Calculated properties

Cd2Sn2AsP3 [C2]; r2SCAN with spin–orbit coupling (remark: The undoped crystal's own electrons and holes change the coefficient by 10 μV/K or more up to 10¹⁸ per cm³ at 900 K, and the second set's often at heavier doping and lower temperature too. Those values hang on the gap, and on giving electrons and holes the same relaxation time. r2SCAN usually makes a gap too narrow. HSE06 gives these bands a gap of 0.99 eV); thermoelectric power of the undoped crystal at 600 K: -368 μV K⁻¹; thermoelectric power of the undoped crystal at 900 K: -229 μV K⁻¹
Ca2ZnSb2 [Cmc21]; r2SCAN with spin–orbit coupling (remark: The undoped crystal's own electrons and holes change the coefficient by 10 μV/K or more up to 10¹⁸ per cm³ at 600 K and up to 10¹⁹ at 900 K, and the second set's often at heavier doping and lower temperature too. Those values, of which some even have their sign reversed, hang on the gap, and on giving electrons and holes the same relaxation time. r2SCAN usually makes a gap too narrow. HSE06 gives these bands a gap of 0.49 eV); intrinsic Seebeck coefficient along the a axis at 300 K: -471 μV K⁻¹; intrinsic Seebeck coefficient along the a axis at 600 K: -271 μV K⁻¹; intrinsic Seebeck coefficient along the a axis at 900 K: -207 μV K⁻¹; Seebeck coefficient S_b of the undoped material at 600 K: 200 μV K⁻¹; Seebeck coefficient S_b of the undoped material at 900 K: 170 μV K⁻¹
BaAlGeF [P4/nmm]; r2SCAN with spin–orbit coupling (remark: The undoped crystal's own electrons and holes change the coefficient by 10 μV/K or more up to 10²⁰ per cm³ at 300 K, up to 10²¹ at 600 K and up to 10²¹ at 900 K, and the second set's often at heavier doping and lower temperature too. Those values hang on the overlap, and on giving electrons and holes the same relaxation time. r2SCAN can close a real gap. HSE06 gives these bands no gap); thermoelectric power of the undoped crystal at 300 K: 19 μV K⁻¹; thermoelectric power of the undoped crystal at 600 K: 33 μV K⁻¹; thermoelectric power of the undoped crystal at 900 K: 34 μV K⁻¹
CoAs2 (cobalt diarsenide) [P21/c]; HSE06 with spin–orbit coupling; intrinsic S at T = 300 K along the principal axis with the smallest σ: 380 μV K⁻¹; intrinsic S at T = 600 K along the principal axis with the smallest σ: 210 μV K⁻¹; intrinsic S at T = 900 K along the principal axis with the smallest σ: 164 μV K⁻¹
Bi3AsS6 [P21/m]; HSE06 with spin–orbit coupling; thermoelectric power of the undoped crystal at 600 K: -531 μV K⁻¹; thermoelectric power of the undoped crystal at 900 K: -364 μV K⁻¹
Sr4Bi2O [I4mm]; r2SCAN with spin–orbit coupling (remark: The undoped crystal's own electrons and holes change the coefficient by 10 μV/K or more up to 10¹⁸ per cm³ at 900 K, and the second set's often at heavier doping and lower temperature too. Those values hang on the gap, and on giving electrons and holes the same relaxation time. r2SCAN usually makes a gap too narrow. HSE06 gives these bands a gap of 0.88 eV); thermoelectric power of the undoped crystal at 600 K: -67 μV K⁻¹; thermoelectric power of the undoped crystal at 900 K: -47 μV K⁻¹
Ti2FeNiSb2 [R3m]; r2SCAN with spin–orbit coupling (remark: The undoped crystal's own electrons and holes change the coefficient by 10 μV/K or more up to 10¹⁹ per cm³ at 900 K, and the second set's often at heavier doping and lower temperature too. Those values hang on the gap, and on giving electrons and holes the same relaxation time. HSE06 gives these bands a gap of 1.50 eV); intrinsic Seebeck coefficient along the a axis at 600 K: 292 μV K⁻¹; intrinsic Seebeck coefficient along the a axis at 900 K: 176 μV K⁻¹; c-axis Seebeck coefficient α_c (undoped, T = 600 K): 260 μV K⁻¹; c-axis Seebeck coefficient α_c (undoped, T = 900 K): 171 μV K⁻¹
TaNiB2 [Pnma]; r2SCAN with spin–orbit coupling (remark: The undoped crystal's own electrons and holes change the coefficient by 10 μV/K or more up to 10²¹ per cm³ at 300 K, up to 10²¹ at 600 K and up to 10²¹ at 900 K, and the second set's often at heavier doping and lower temperature too. Those values hang on the overlap, and on giving electrons and holes the same relaxation time. r2SCAN can close a real gap. HSE06 gives these bands no gap); thermoelectric power of the undoped crystal at 300 K: 1 μV K⁻¹; thermoelectric power of the undoped crystal at 600 K: 2 μV K⁻¹; thermoelectric power of the undoped crystal at 900 K: 1 μV K⁻¹
ThSiSe [I4/mmm]; HSE06 with spin–orbit coupling; thermoelectric power of the undoped crystal at 300 K: 22 μV K⁻¹
WO3 [P63/mcm]; r2SCAN with spin–orbit coupling; thermoelectric power of the undoped crystal at 900 K: -536 μV K⁻¹
Ca2ZnPN [P21/m]; r2SCAN with spin–orbit coupling; thermoelectric power of the undoped crystal at 600 K: 516 μV K⁻¹; thermoelectric power of the undoped crystal at 900 K: 372 μV K⁻¹
BiIn2S4 [Imma]; HSE06 with spin–orbit coupling; thermoelectric power of the undoped crystal at 300 K: -5 μV K⁻¹; thermoelectric power of the undoped crystal at 600 K: -8 μV K⁻¹; thermoelectric power of the undoped crystal at 900 K: -11 μV K⁻¹
GaGeAsS [P3m1]; HSE06 with spin–orbit coupling; intrinsic Seebeck coefficient along the a axis at 900 K: -689 μV K⁻¹; c-axis Seebeck coefficient α_c (undoped, T = 900 K): 347 μV K⁻¹
stibnite antimony sulfide; r2SCAN with spin–orbit coupling; thermoelectric power of the undoped crystal at 900 K: -426 μV K⁻¹
BaPd [Cmcm]; r2SCAN with spin–orbit coupling (remark: The undoped crystal's own electrons and holes change the coefficient by 10 μV/K or more up to 10²⁰ per cm³ at 300 K, up to 10²¹ at 600 K and up to 10²¹ at 900 K, and the second set's often at heavier doping and lower temperature too. Those values hang on the overlap, and on giving electrons and holes the same relaxation time); intrinsic Seebeck coefficient along the a axis at 300 K: 5 μV K⁻¹; intrinsic Seebeck coefficient along the a axis at 600 K: -8 μV K⁻¹; intrinsic Seebeck coefficient along the a axis at 900 K: -18 μV K⁻¹; Seebeck coefficient S_b of the undoped material at 300 K: -11 μV K⁻¹; Seebeck coefficient S_b of the undoped material at 600 K: -33 μV K⁻¹; Seebeck coefficient S_b of the undoped material at 900 K: -52 μV K⁻¹
Na2AuBi [Cmcm]; r2SCAN with spin–orbit coupling (remark: The undoped crystal's own electrons and holes change the coefficient by 10 μV/K or more up to 10¹⁸ per cm³ at 300 K, up to 10¹⁹ at 600 K and up to 10²⁰ at 900 K, and the second set's often at heavier doping and lower temperature too. Those values hang on the gap, and on giving electrons and holes the same relaxation time. r2SCAN usually makes a gap too narrow. HSE06 gives these bands a gap of 0.39 eV); intrinsic Seebeck coefficient along the a axis at 300 K: -160 μV K⁻¹; intrinsic Seebeck coefficient along the a axis at 600 K: -153 μV K⁻¹; intrinsic Seebeck coefficient along the a axis at 900 K: -146 μV K⁻¹; Seebeck coefficient S_b of the undoped material at 300 K: -217 μV K⁻¹; Seebeck coefficient S_b of the undoped material at 600 K: -96 μV K⁻¹; Seebeck coefficient S_b of the undoped material at 900 K: -5 μV K⁻¹
BaSrMgBi2 [Cmc21]; r2SCAN with spin–orbit coupling (remark: The undoped crystal's own electrons and holes change the coefficient by 10 μV/K or more up to 10¹⁹ per cm³ at 600 K and up to 10¹⁹ at 900 K, and the second set's often at heavier doping and lower temperature too. Those values, of which some even have their sign reversed, hang on the gap, and on giving electrons and holes the same relaxation time. r2SCAN usually makes a gap too narrow. HSE06 gives these bands a gap of 0.32 eV); intrinsic Seebeck coefficient along the a axis at 300 K: -346 μV K⁻¹; intrinsic Seebeck coefficient along the a axis at 600 K: -209 μV K⁻¹; intrinsic Seebeck coefficient along the a axis at 900 K: -163 μV K⁻¹; Seebeck coefficient S_b of the undoped material at 300 K: 186 μV K⁻¹; Seebeck coefficient S_b of the undoped material at 600 K: 104 μV K⁻¹; Seebeck coefficient S_b of the undoped material at 900 K: 93 μV K⁻¹
CuAu-I ordered In0.5Ga0.5As; r2SCAN with spin–orbit coupling (remark: The undoped crystal's own electrons and holes change the coefficient by 10 μV/K or more up to 10¹⁸ per cm³ at 600 K and up to 10¹⁹ at 900 K, and the second set's often at heavier doping and lower temperature too. Those values, of which some even have their sign reversed, hang on the gap, and on giving electrons and holes the same relaxation time. r2SCAN usually makes a gap too narrow. HSE06 gives these bands a gap of 0.59 eV); intrinsic Seebeck coefficient along the a axis at 300 K: -384 μV K⁻¹; intrinsic Seebeck coefficient along the a axis at 600 K: -198 μV K⁻¹; intrinsic Seebeck coefficient along the a axis at 900 K: -136 μV K⁻¹; c-axis Seebeck coefficient α_c (undoped, T = 300 K): -404 μV K⁻¹; c-axis Seebeck coefficient α_c (undoped, T = 600 K): -199 μV K⁻¹; c-axis Seebeck coefficient α_c (undoped, T = 900 K): -134 μV K⁻¹
BaCuN [C2/c]; r2SCAN with spin–orbit coupling (remark: The undoped crystal's own electrons and holes change the coefficient by 10 μV/K or more up to 10²⁰ per cm³ at 300 K, up to 10²⁰ at 600 K and up to 10²¹ at 900 K, and the second set's often at heavier doping and lower temperature too. Those values, of which some even have their sign reversed, hang on the gap, and on giving electrons and holes the same relaxation time. r2SCAN can close a real gap. HSE06 gives these bands a gap of 0.55 eV); thermoelectric power of the undoped crystal at 300 K: -44 μV K⁻¹; thermoelectric power of the undoped crystal at 600 K: -63 μV K⁻¹; thermoelectric power of the undoped crystal at 900 K: -76 μV K⁻¹
ordered Mg0.5Hg0.5Se [P3m1]; HSE06 with spin–orbit coupling; thermoelectric power of the undoped crystal at 600 K: -656 μV K⁻¹; thermoelectric power of the undoped crystal at 900 K: -450 μV K⁻¹
Sb2TeS2 [R-3m]; r2SCAN with spin–orbit coupling (remark: The undoped crystal's own electrons and holes change the coefficient by 10 μV/K or more up to 10¹⁸ per cm³ at 600 K and up to 10¹⁹ at 900 K, and the second set's often at heavier doping and lower temperature too. Those values, of which some even have their sign reversed, hang on the gap, and on giving electrons and holes the same relaxation time. r2SCAN usually makes a gap too narrow. HSE06 gives these bands a gap of 1.08 eV); intrinsic Seebeck coefficient along the a axis at 600 K: -370 μV K⁻¹; intrinsic Seebeck coefficient along the a axis at 900 K: -232 μV K⁻¹; c-axis Seebeck coefficient α_c (undoped, T = 600 K): 271 μV K⁻¹; c-axis Seebeck coefficient α_c (undoped, T = 900 K): 196 μV K⁻¹
AlSnSe2 [I4/mcm]; HSE06 with spin–orbit coupling; thermoelectric power of the undoped crystal at 300 K: -3 μV K⁻¹; thermoelectric power of the undoped crystal at 600 K: -4 μV K⁻¹; thermoelectric power of the undoped crystal at 900 K: -5 μV K⁻¹
Ca2Bi [I4/mmm]; HSE06 with spin–orbit coupling; thermoelectric power of the undoped crystal at 300 K: -195 μV K⁻¹; thermoelectric power of the undoped crystal at 600 K: -203 μV K⁻¹; thermoelectric power of the undoped crystal at 900 K: -192 μV K⁻¹
Sr4Bi2S [Cmce]; HSE06 with spin–orbit coupling; c-axis Seebeck coefficient α_c (undoped, T = 300 K): -901 μV K⁻¹; c-axis Seebeck coefficient α_c (undoped, T = 600 K): -479 μV K⁻¹; c-axis Seebeck coefficient α_c (undoped, T = 900 K): -342 μV K⁻¹
Ba2ZnN2 [I4/mmm]; HSE06 with spin–orbit coupling; intrinsic Seebeck coefficient along the a axis at 900 K: 143 μV K⁻¹; c-axis Seebeck coefficient α_c (undoped, T = 600 K): -943 μV K⁻¹; c-axis Seebeck coefficient α_c (undoped, T = 900 K): -705 μV K⁻¹
α-NaFeO2-type SrHfN2; r2SCAN with spin–orbit coupling (remark: The undoped crystal's own electrons and holes change the coefficient by 10 μV/K or more up to 10¹⁸ per cm³ at 600 K and up to 10¹⁹ at 900 K, and the second set's often at heavier doping and lower temperature too. Those values, of which some even have their sign reversed, hang on the gap, and on giving electrons and holes the same relaxation time. r2SCAN usually makes a gap too narrow. HSE06 gives these bands a gap of 1.13 eV); thermoelectric power of the undoped crystal at 300 K: -385 μV K⁻¹; thermoelectric power of the undoped crystal at 600 K: -255 μV K⁻¹; thermoelectric power of the undoped crystal at 900 K: -201 μV K⁻¹
BeSiAsP [Cc]; r2SCAN with spin–orbit coupling; thermoelectric power of the undoped crystal at 600 K: -114 μV K⁻¹; thermoelectric power of the undoped crystal at 900 K: -50 μV K⁻¹
AuF [P21/m]; HSE06 with spin–orbit coupling; thermoelectric power of the undoped crystal at 300 K: 229 μV K⁻¹; thermoelectric power of the undoped crystal at 600 K: 141 μV K⁻¹; thermoelectric power of the undoped crystal at 900 K: 109 μV K⁻¹
Cu2SiS3 [Cmc21]; r2SCAN with spin–orbit coupling; intrinsic Seebeck coefficient along the a axis at 900 K: -106 μV K⁻¹; Seebeck coefficient S_b of the undoped material at 900 K: -132 μV K⁻¹; c-axis Seebeck coefficient α_c (undoped, T = 900 K): -397 μV K⁻¹
ZnGaAlTe3Se [P1]; HSE06 with spin–orbit coupling; thermoelectric power of the undoped crystal at 900 K: -174 μV K⁻¹
ordered W0.75Mo0.25S2 [P-6m2]; HSE06 with spin–orbit coupling; intrinsic Seebeck coefficient along the a axis at 600 K: -168 μV K⁻¹; intrinsic Seebeck coefficient along the a axis at 900 K: -94 μV K⁻¹
SiTe2 [P21/c]; r2SCAN with spin–orbit coupling (remark: The undoped crystal's own electrons and holes change the coefficient by 10 μV/K or more up to 10¹⁸ per cm³ at 900 K, and the second set's often at heavier doping and lower temperature too. Those values hang on the gap, and on giving electrons and holes the same relaxation time. r2SCAN usually makes a gap too narrow. HSE06 gives these bands a gap of 1.17 eV); intrinsic thermopower along the most conductive direction at 600 K: -272 μV K⁻¹; intrinsic thermopower along the most conductive direction at 900 K: -270 μV K⁻¹; intrinsic thermopower along the second most conductive direction at 600 K: -80 μV K⁻¹; intrinsic S at T = 900 K along the principal axis with the smallest σ: -96 μV K⁻¹